According to r2SCAN, RhTe$_3$ (Pnnm, no. 58) has a formation energy of -0.36 eV atom⁻¹.
At the r2SCAN level, Pd$_3$GaSb (P2$_1$/m, no. 11) shows a reflectance at a wavelength of 450 nm of 51 %, a reflectance at a wavelength of 550 nm of 56 %, a reflectance at a wavelength of 633 nm of 60 % and a reflectance at a wavelength of 650 nm of 61 %.
According to r2SCAN, ZrCu$_2$Si$_2$(1 0 0) surface (I4/mmm, no. 139) (slab thickness = 9.3 Å) has a mean nearest-neighbour distance of 2.406 Å, a z$_{max}$ − z$_{min}$ of the slab's atomic positions of 7.807 Å and a shortest interatomic contact of 2.270 Å.
At the r2SCAN level, Mo$_3$Co$_4$Sn$_2$ (P-3m1, no. 164) shows an a-axis lattice constant of 4.313 Å, a c-axis length of 8.042 Å, a crystal density of 9.756 g/cm³, a mean nearest-neighbour distance of 2.623 Å, a shortest Mo–neighbor distance in the first coordination shell of 2.619 Å and a distance from molybdenum to the furthest atom in its first coordination sphere of 3.078 Å.